tungsten-nickel-niobium-molybdenum amorphous alloy (62 at.% W, 14 at.% Ni, 13 at.% Nb and 11 at.% Mo) / r²SCAN (remark: a learned potential made the glass; some cells are partly ordered; not converged) / Seebeck coefficient (300 K): 3.5 μV K⁻¹